Formula  Space group  Functional  Result
AgPd3Ba8  R-3m, rhombohedral  r2SCAN+rVV10  net magnetization 0.016 T; electron spin polarisation at εF 31 %
KNF5  C2/m, monoclinic  r2SCAN+rVV10  net magnetization 0.11 T
V2TiNa2S6  C2/m, monoclinic  r²SCAN  net magnetization 0.22 T; electron spin polarisation at εF 100 %
Pu3CrRb2O12  C2/m, monoclinic  r²SCAN  net magnetization 0.31 T
Ag2AlGeSe4  I-4  r2SCAN+rVV10  net magnetization 0.042 T; electron spin polarisation at εF 22 %
Mn3O5  P-1, triclinic  r²SCAN  net magnetization 0.003 T; electron spin polarisation at εF -44 %
CsRhHF6  P-1, triclinic  r²SCAN  net magnetization 0.082 T
KCe(SO4)2·H2O  P21/c, monoclinic  r2SCAN+U  net magnetization 0.059 T
SnCr4AgSe8  F-43m, cubic  r²SCAN  net magnetization 0.44 T; electron spin polarisation at εF 53 %
Cr2FeTe4  C2/m, monoclinic  r²SCAN  net magnetization 0.67 T; electron spin polarisation at εF -35 %
RhPt2CuO6  Cmmm, orthorhombic  r²SCAN  net magnetization 0.17 T; electron spin polarisation at εF -86 %
Mn5Te8  P-3m1, trigonal  r2SCAN+rVV10  net magnetization 0.65 T; electron spin polarisation at εF 90 %